Crystal, Symmetry, Theory, Result
LiGaPo2, P-4m2, r2SCAN+rVV10, calculated band gap 0.20 eV
rhombohedral In2Ni3S2, No. 166, PW91, density of states within about 0.2 eV of the Fermi level 0.461 states/eV per atom
monoclinic VMn2O4, No. 15, r2SCAN, volume 11.0 Å³/atom
cubic FeYLiH6, No. 216, r2SCAN, formation energy -0.54 eV/atom